First-principles data

Mn5FeN2 (space group Cmmm)
functional: r²SCAN
formation energy per atom: -0.33 eV atom⁻¹

arsenopyrite (iron arsenide sulfide), Cl substituting for S (ClS), at the defect's most favorable μ limit
functional: r²SCAN with HSE06 band edges
defect formation energy E^f for a mid-gap Fermi level: 1.73 eV

BaSr2Ir (space group Cmcm)
functional: r²SCAN+rVV10
B0: 20 GPa

Rh2Pt7 (space group Fmmm)
functional: HSE
mean atomic volume: 14.8 Å3/atom

monoclinic Ba3Au3Al (space group C2/m, monoclinic)
functional: r²SCAN
mean atoms-in-molecules (AIM) basin volume for Ba: 30.3 Å3
mean atoms-in-molecules (AIM) basin volume for Au: 38.3 Å3
mean atoms-in-molecules (AIM) basin volume for Al: 13.9 Å3

La2CoGa7 (space group P-4m2)
functional: r²SCAN
modulus of the cobalt nuclear quadrupole coupling e²Qq/h: 58.2 MHz
highest Co NQR frequency: 12.5 MHz

amorphous Si72Li28 oxide
functional: r²SCAN+rVV10
remark: a learned potential made the glass
mean Born effective charge of lithium: 1.05 e
mean Born effective charge of oxygen: -1.62 e
mean Born effective charge of silicon: 3.15 e

tetragonal CaCo2B2N (space group I4/mmm, tetragonal)
functional: PBEsol+DMFT
computed band-gap energy: 0.00 eV